We ran r2SCAN on monoclinic Mo2Nb2W3 in C2/m, No. 12 and found that its bandwidth of hyperbolic dispersion is 0.00 eV and its average interband ε₂ between 800 and 2500 nm is 34.
When YGeSi in Cmcm is calculated with r2SCAN, the bandwidth of hyperbolic dispersion is 0.00 eV and the average interband ε₂ between 800 and 2500 nm is 26.
When Ag4AlSn in P4/mmm is calculated with r2SCAN, the bandwidth of hyperbolic dispersion is 0.00 eV and the average interband ε₂ between 800 and 2500 nm is 54.
When monoclinic Ga2Hf2Rh in C2/m, No. 12 is calculated with r2SCAN, the bandwidth of hyperbolic dispersion is 0.00 eV and the average interband ε₂ between 800 and 2500 nm is 42.
We ran r2SCAN on tetragonal Al8Fe4Mg in I4/mmm, No. 139 and found that its bandwidth of hyperbolic dispersion is 0.00 eV and its average interband ε₂ between 800 and 2500 nm is 34.
When orthorhombic Co2GaHf2 in Immm, No. 71 is calculated with r2SCAN, the bandwidth of hyperbolic dispersion is 0.00 eV and the average interband ε₂ between 800 and 2500 nm is 38.
When orthorhombic Ca2Ga5Rh3 in Ibam, No. 72 is calculated with r2SCAN, the bandwidth of hyperbolic dispersion is 0.00 eV and the average interband ε₂ between 800 and 2500 nm is 35.
When trigonal Ag2Mg6Rh in P-3m1, No. 164 is calculated with r2SCAN, the bandwidth of hyperbolic dispersion is 0.00 eV and the average interband ε₂ between 800 and 2500 nm is 30.